Computed values

- Hf1 Sb1 Sc1 [P4/nmm, #129]: DFT-r2SCAN magnetic moment per formula unit 0.00 μB
- Hg4 Ti1 [Im-3m, #229]: DFT-PBEsol net moment 2.01 μB/formula unit
- PdF2 [P-31m]: DFT-r2SCAN total spin moment 0.67 μB/formula unit
- La2 O5 W1 [P4/nmm, #129]: DFT-r2SCAN (remark: the magnetic order is undecided) magnetic moment 0.00 μB per formula unit
- WGa9 [Cm]: DFT-r2SCAN net magnetic moment 0.00 μB/formula unit
- Ni2MnFe [P4/mmm]: DFT-HSE06 total magnetic moment 7.81 μB/formula unit
- Ga1 La1 O6 Sr1 Tc1 [P-43m, #215]: DFT-HSE06 magnetic moment 1.5 μB per formula unit
- Nb3Fe2CoB [Fd-3m]: DFT-r2SCAN total spin moment 5.99 μB per formula unit